YCuS2 [Pnma]
functional: r2SCAN with independent particles and HSE06's gap, at long wavelengths
zero-frequency birefringence at the independent-particle level: 0.122
static refractive index in the independent-particle approximation: 2.57

TiGeO3 [R-3, rhombohedral]
functional: r2SCAN with independent particles and HSE06's gap, at long wavelengths
zero-frequency birefringence at the independent-particle level: 0.176
static refractive index in the independent-particle approximation: 2.25

MgZrBr4Cl2 [C2, monoclinic]
functional: r2SCAN+rVV10 with independent particles and G0W0's gap, at long wavelengths
zero-frequency birefringence at the independent-particle level: 0.053
static refractive index in the independent-particle approximation: 1.84

SnF3 [I4/mmm, tetragonal]
functional: r2SCAN with independent particles and HSE06's gap, at long wavelengths
zero-frequency birefringence at the independent-particle level: 0.175
static refractive index in the independent-particle approximation: 1.68

Mg2P2Se6 [R-3, rhombohedral]
functional: r2SCAN with independent particles and HSE06's gap, at long wavelengths
zero-frequency birefringence at the independent-particle level: 0.363
static refractive index in the independent-particle approximation: 2.44

β-zirconium nitride chloride
functional: r2SCAN+rVV10 with independent particles and HSE06's gap, at long wavelengths
zero-frequency birefringence at the independent-particle level: 0.117
static refractive index in the independent-particle approximation: 2.31

Cd2CSe2Br4 [P2/m]
functional: r2SCAN+rVV10 with independent particles and HSE06's gap, at long wavelengths
zero-frequency birefringence at the independent-particle level: 0.542
static refractive index in the independent-particle approximation: 2.07

Hg2Mo2O7 [P-1]
functional: r2SCAN with independent particles and HSE06's gap, at long wavelengths
zero-frequency birefringence at the independent-particle level: 0.361
static refractive index in the independent-particle approximation: 2.41

Mg3W4Se8Br6 [P312, trigonal]
functional: r2SCAN+rVV10 with independent particles and HSE06's gap, at long wavelengths
zero-frequency birefringence at the independent-particle level: 0.484
static refractive index in the independent-particle approximation: 2.69

NaBaSb [P-62m, hexagonal]
functional: r2SCAN+rVV10 with independent particles and G0W0's gap, at long wavelengths
zero-frequency birefringence at the independent-particle level: 0.016
static refractive index in the independent-particle approximation: 2.77

In3PO4 [P63, hexagonal]
functional: r2SCAN+rVV10 with independent particles and HSE06's gap, at long wavelengths
zero-frequency birefringence at the independent-particle level: 0.689
static refractive index in the independent-particle approximation: 2.77

Hg2CdSnF6 [Pnnm, orthorhombic]
functional: r2SCAN with independent particles and HSE06's gap, at long wavelengths
zero-frequency birefringence at the independent-particle level: 0.163
static refractive index in the independent-particle approximation: 1.90

Na2TeI2Cl4 [Pnnm, orthorhombic]
functional: r2SCAN+rVV10 with independent particles and HSE06's gap, at long wavelengths
zero-frequency birefringence at the independent-particle level: 0.569
static refractive index in the independent-particle approximation: 2.38

Ca2HfTiN4 [Pmm2, orthorhombic]
functional: r2SCAN+rVV10 with independent particles and HSE06's gap, at long wavelengths
zero-frequency birefringence at the independent-particle level: 0.105
static refractive index in the independent-particle approximation: 2.51